* Ru₂AlSn (P4/mmm): r2SCAN d_NN(Ru–Al) 2.68 Å, d_NN(Ru–Sn) 2.68 Å
* Y₂MnO₂Se₂ (P-4m2): r2SCAN d_NN(Y–O) 2.23 Å, d_NN(Mn–Se) 2.52 Å
* Pd₆Au₃Te (P2₁/m): r2SCAN d_NN(Pd–Te) 2.61 Å, shortest Pd–Pd bond length 2.74 Å, d_NN(Pd–Au) 2.77 Å
* C16H14O4 (P-1): r²SCAN+rVV10 d_NN(H–O) 1.00 Å, d_NN(C–H) 1.08 Å, d_NN(C–O) 1.24 Å, shortest C–C bond length 1.34 Å
* MgB12H12 (Cc): r²SCAN+rVV10 d_NN(B–H) 1.19 Å, d_NN(Mg–H) 2.07 Å
* CaPdO₃ (R-3): r2SCAN d_NN(Pd–O) 2.01 Å, d_NN(Ca–O) 2.22 Å
* Sr3Pt3Bi4 (I-43d): r²SCAN+rVV10 d_NN(Pt–Bi) 2.85 Å, d_NN(Sr–Pt) 3.15 Å
* In2SbAs (P-4m2): r²SCAN+rVV10 d_NN(In–As) 2.67 Å, d_NN(In–Sb) 2.79 Å
* K2Pm2ZrS6 (C2/m): r²SCAN+rVV10 d_NN(Zr–S) 2.59 Å, d_NN(Pm–S) 2.80 Å, d_NN(K–S) 3.16 Å
* AgSn₂Te₄ (R-3m): r²SCAN+rVV10 d_NN(Ag–Te) 2.93 Å, d_NN(Sn–Te) 2.94 Å
* Ba₂Mg₇ (R-3m): r2SCAN shortest Mg–Mg bond length 3.11 Å, d_NN(Ba–Mg) 3.73 Å
* Sc2Rh4Ir2B (I4/mmm): r2SCAN d_NN(Ir–B) 2.06 Å, d_NN(Rh–B) 2.07 Å, d_NN(Sc–Rh) 2.82 Å
* Y₄C₇ (P2₁/c): r2SCAN shortest C–C bond length 1.32 Å, d_NN(Y–C) 2.44 Å
* Na₅NpTe₄ (Immm): r²SCAN+rVV10 d_NN(Na–Te) 3.00 Å, d_NN(Np–Te) 3.20 Å
* BaGe2O2N2 (Pbcn): r2SCAN d_NN(Ge–O) 1.73 Å, d_NN(Ge–N) 1.84 Å, d_NN(Ba–O) 2.80 Å
* Tl₄AgF₁₂ (I4/mmm): r2SCAN d_NN(Tl–F) 2.18 Å, d_NN(Ag–F) 2.59 Å
* Mn₂NbGa (Fm-3m): r2SCAN d_NN(Mn–Ga) 2.69 Å, d_NN(Mn–Nb) 2.69 Å
* C₉H₉NO₅S (P-1): r²SCAN+rVV10 d_NN(H–O) 0.97 Å, d_NN(H–N) 1.03 Å, d_NN(C–H) 1.08 Å, d_NN(C–N) 1.33 Å, shortest C–C bond length 1.37 Å, d_NN(C–O) 1.38 Å
* Mg₂Pd₂Ga (C2/c): r2SCAN d_NN(Pd–Ga) 2.46 Å, d_NN(Mg–Pd) 2.79 Å
* C₁₆H₁₀AgClN₄O₆ (P-1): r²SCAN+rVV10 d_NN(O–H) 0.97 Å, d_NN(C–H) 1.08 Å, d_NN(C–N) 1.16 Å, d_NN(C–O) 1.35 Å, shortest C–C bond length 1.38 Å, d_NN(O–Cl) 1.44 Å
* orthorhombic ZnSiO₃ pyroxene: r2SCAN d_NN(Si–O) 1.61 Å, d_NN(Zn–O) 1.91 Å
* CoZnGe (P4/nmm): r2SCAN d_NN(Co–Ge) 2.40 Å, d_NN(Zn–Ge) 2.52 Å
* Mo₄ZnAlC₂ (P-6m2): r2SCAN d_NN(Mo–C) 2.10 Å, d_NN(Mo–Al) 2.77 Å, d_NN(Mo–Zn) 2.78 Å
* Sc₃Pd₂In₃ (P-62m): r2SCAN d_NN(Sc–Pd) 2.80 Å, d_NN(Pd–In) 2.91 Å
* Ti₇V₆ (R-3m): r2SCAN shortest V–V bond length 2.43 Å, shortest Ti–Ti bond length 2.49 Å, d_NN(Ti–V) 2.66 Å
* Mg₂Ge (Pnma): r2SCAN d_NN(Mg–Ge) 2.65 Å
* Ce₂OBr₃ (C2/m): r²SCAN+rVV10 d_NN(Ce–O) 2.37 Å, d_NN(Ce–Br) 2.97 Å
* Cs₂GeF₆ (Fm-3m): r2SCAN d_NN(Ge–F) 1.81 Å, d_NN(Cs–F) 3.20 Å
* KYbP2O7 (P21/c): r2SCAN d_NN(P–O) 1.50 Å, d_NN(Yb–O) 2.17 Å, d_NN(K–O) 2.76 Å
* NH₄LiSO₄ (Pna2₁): r2SCAN d_NN(N–H) 1.02 Å, d_NN(S–O) 1.47 Å, d_NN(Li–O) 1.90 Å
* Rb₃Ba₂PuO₆ (C2/m): r²SCAN+U d_NN(Pu–O) 2.18 Å, d_NN(Ba–O) 2.70 Å, d_NN(Rb–O) 2.85 Å
* LiMnTeO₆ (P312): r2SCAN d_NN(Mn–O) 1.88 Å, d_NN(Te–O) 1.93 Å, d_NN(Li–O) 2.19 Å